Within r2SCAN, ScTaRh<sub>2</sub> (#123) is found to have an energy above the ground-state hull of 90 meV per atom, a cohesive energy (E<sub>coh</sub>) of 6.43 eV/atom, a total density of states (TDOS) at E<sub>F</sub> of 0.83 per eV per atom, a bare electronic specific heat coefficient γ of 7.80 mJ/(mol K²), a density ρ of 11.13 g/cm³ and a formation energy with SOC of -0.710 eV/atom.

InBi<sub>2</sub> (#11) was studied in r2SCAN+rVV10, where its energy above the ground-state hull equals 61 meV per atom, its cohesive energy (E<sub>coh</sub>) equals 2.55 eV/atom, its total density of states (TDOS) at E<sub>F</sub> equals 0.33 per eV per atom, its bare electronic specific heat coefficient γ equals 2.31 mJ/(mol K²), its density ρ equals 9.26 g/cm³ and its formation energy with SOC equals 0.036 eV/atom.

Y<sub>3</sub>Cu<sub>4</sub>Ga<sub>2</sub> (#12) was studied in r2SCAN, where its energy above the ground-state hull equals 27 meV per atom, its cohesive energy (E<sub>coh</sub>) equals 4.18 eV/atom, its total density of states (TDOS) at E<sub>F</sub> equals 0.66 per eV per atom, its bare electronic specific heat coefficient γ equals 13.95 mJ/(mol K²) and its density ρ equals 6.50 g/cm³.

Within r2SCAN, Zr<sub>2</sub>RhAu<sub>3</sub> (#99) is found to have an energy above the ground-state hull of 0.0 meV per atom, a cohesive energy (E<sub>coh</sub>) of 5.23 eV/atom, a total density of states (TDOS) at E<sub>F</sub> of 0.52 per eV per atom, a bare electronic specific heat coefficient γ of 7.38 mJ/(mol K²), a density ρ of 13.37 g/cm³ and a formation energy with SOC of -0.736 eV/atom.